First-principles data

With PBEsol, we obtain for Ag2Cu (I4/mcm) a unit cell volume of 183.9 Å³ and a number of formula units Z of 4.
Calculations on bismuth trisulfide (No. 15) with r2SCAN+rVV10 yield a volume of the unit cell of 514.4 Å³ and a number of formula units Z of 4.
With r2SCAN+U, we obtain for V6BaO12 (No. 87) a unit cell volume of 879.3 Å³, a number of formula units Z of 4 and a volume per atom of 11.57 Å³.
Calculations on SnZr2Ba3O9 (No. 164) with PET-OMAD-S (machine-learned potential) yield a volume of the conventional unit cell (15 atoms) of 216.2 Å³.
With r2SCAN+rVV10, we obtain for Cd27Te23Se4 (F-43m) a cell volume (216 atoms) of 7253 Å³.
With r2SCAN+rVV10, we obtain for Co3Hf3SbTe3 (R3m) a cell volume V (hexagonal axes, Z = 3) of 632.7 Å³.
Calculations on NiCoMn8O10 (No. 1) with PBE+U yield a volume of the unit cell (Z = 1) of 273.8 Å³.
With EAM (force field), we obtain for Ni2PdCo3Fe2 (No. 25) a volume of the unit cell of 94.00 Å³ and a number of atoms in the cell of 8.
Calculations on Zr3TiN4 (Cmmm) with r²SCAN yield a unit cell volume of 183.4 Å³, a number of formula units Z of 2 and a volume per atom of 11.46 Å³.
With r²SCAN, we obtain for Ce2O2S (No. 164) a unit-cell volume of 95.10 Å³, a number of formula units Z of 1 and a volume per atom of 19.02 Å³.
With r2SCAN0, we obtain for PbCa7Te8F48 (No. 160) a unit cell volume (hexagonal axes, 192 atoms) of 3658 Å³ and a volume per atom of 19.05 Å³.
With PBE+D3(BJ), we obtain for MgZnI4 (P2/m) a unit cell volume of 194.6 Å³, a number of formula units Z of 1 and a volume per atom of 32.44 Å³.